{"formula": "rubidium chloride", "sg": "R3m, rhombohedral", "xc": "TPSS", "remark": "doubtful: it includes the strain energy of another functional's geometry", "energy relative to the rocksalt structure [meV/atom]": 25.90}